Simulation summary

PBE predicts that TaNb3P4 (Pmm2, orthorhombic) has a cell volume V of 127.7 Å³ and a number of formula units Z of 1.
HSE06 gives MgPdTe (F-43m, cubic) a volume of the conventional unit cell of 255.5 Å³ and a number of formula units Z of 4.